First-principles data

At the MPB, on r²SCAN with the gap of HSE06 level, In2(CN2)3 (space group R-3c) shows a shortest wavelength with anomalous dispersion in a waveguide of 716 nm.